When Al12Pd7 (space group Pm) is calculated with DFT (r2SCAN), the magnetic moment per formula unit is 0.00 μB.